DFT results

Q: What does r2SCAN give for Ag3PO4 (C2/c)?
A: The mean force-constant self-term for Ag is 83 N/m, the mean force-constant self-term for P is 883 N/m and the mean force-constant self-term for O is 295 N/m.

Task: estimate the r2SCAN result for Na3NpZr2S6 (C2/m, No. 12).
Answer: heat of formation -1.78 eV atom⁻¹